Computed values

r2SCAN predicts that Ti3PN (Cmcm) has a bulk modulus B of 202 GPa. r2SCAN+U gives CrGaIn2O6 (R3) a rate of change of the band gap with pressure of 7.2 meV/GPa, a computed volume deformation potential of the band gap aV of -1.35 eV, a computed direct-gap volume deformation potential aV of -2.24 eV, a volume scaling exponent of the magnetic moment of 0.16 and an inverse volume compressibility of 188 GPa.